Calculated properties

Zn₂Sn₂HgTe₅ (P1); GGA-PBEsol; conventional cell volume 298.6 Å³; number of formula units Z 1; volume per atom 29.86 Å³
WMo₂ReS₈ (P3m1); PBE+D3(BJ); unit cell volume 206.2 Å³; number of atoms in the cell 12
Rb₂BiIO₆ (Fm3̄m); r²SCAN; volume of the unit cell 605.7 Å³; number of atoms in the cell 40
In₃GaAs₄ (Amm2); PBE+D3(BJ); unit cell volume (16 atoms) 434.0 Å³
Sn₃SeTeS (C2); PET-MAD-S 1.6 (machine-learned potential) (remark: doubtful: the cells may differ in a second way, such as a distortion that only some of them made, so their differences needn't come from the stated change); unit cell volume (12 atoms) 345.1 Å³; volume per atom 28.76 Å³
TiTa₅B₁₂ (R3̄m); r²SCAN; volume of the unit cell (hexagonal axes) 486.5 Å³; number of formula units Z 3; volume per atom 9.010 Å³
InGaSbAs (R3m); SevenNet-l3i5 (machine-learned potential); conventional cell volume (hexagonal axes, 12 atoms) 361.2 Å³
K₂SrPbGe₂O₇ (P3); GGA-PBEsol; cell volume V (Z = 1) 233.7 Å³